DFT results

We ran r2SCAN+rVV10 on NbSe3 (P21/m) and found that its exfoliation energy without dispersion correction is 5.5 meV/Å^2.